First-principles data

| Formula | Space group | Functional | Remark | Result |
|---|---|---|---|---|
| IrPtNi2Ge2 | P4mm | GGA-PBEsol | - | volume of the unit cell (6 atoms) 79.10 Å³ |
| trigonal SiGeBi2Se6 | P31m, #157 | HSE06+D3(BJ) | - | volume of the unit cell 260.6 Å³; number of atoms in the cell 10 |
| trigonal K2NaTa3O9 | P-3m1, #164 | GGA-PBEsol | - | volume of the unit cell 188.0 Å³; number of formula units Z 1 |
| trigonal Li2Ge(CN2)2 | P-3m1, #164 | r²SCAN+rVV10 | - | volume of the unit cell (Z = 1) 104.9 Å³ |
| orthorhombic Hf3WN6 | Cmc21, #36 | r²SCAN | - | volume of the unit cell (Z = 4) 487.2 Å³ |
| monoclinic AgAlSnTe2S2 | C2, #5 | MACE-MPA-0+D3(BJ) (machine-learned potential) | - | volume of the unit cell (14 atoms) 386.2 Å³; volume per atom 27.59 Å³ |
| monoclinic Mg3ZnCd2O6 | Pm, #6 | r²SCAN | - | volume of the unit cell (12 atoms) 158.9 Å³ |
| VTe2 | P-3m1 | LDA | doubtful | volume of the unit cell 68.02 Å³; number of formula units Z 1 |
| A15 triniobium germanide | - | LAK | - | volume of the unit cell (Z = 2) 144.6 Å³; volume per atom 18.08 Å³ |
| tetragonal TaRhNi2 | P4/mmm, #123 | TM | - | volume of the unit cell (4 atoms) 51.39 Å³ |
| tetragonal PtRh3Ni2Al6 | I4mm, #107 | GGA-PBEsol | - | volume of the unit cell (Z = 2) 309.2 Å³ |
| orthorhombic Ti3WRu4 | Pmmm, #47 | PET-MAD-S 1.6 (machine-learned potential) | - | volume of the unit cell (Z = 1) 117.7 Å³; volume per atom 14.72 Å³ |
| Pt2Au | I4/mmm | EAM (force field) | - | volume of the unit cell 94.64 Å³; number of atoms in the cell 6; volume per atom 15.77 Å³ |
| triclinic CoMoF7 | P-1, #2 | r²SCAN+U+rVV10 | - | volume of the unit cell (Z = 6) 698.8 Å³ |
| monoclinic WNb2C3 | Cm, #8 | HSE06 | - | volume of the unit cell (12 atoms) 132.1 Å³; volume per atom 11.01 Å³ |
| rhombohedral FePt4 | R-3m, #166 | r²SCAN | - | volume of the unit cell (hexagonal axes, Z = 3) 222.0 Å³ |